First-principles data

compound	space group	system	method	maximum power factor divided by relaxation time at 300 K with a Seebeck coefficient magnitude of at least 100 μV/K [×10¹⁰ W/(m K² s)]
monoclinic CaHfP₂O₈	C2/m	n-type carriers	HSE06+SOC	5.1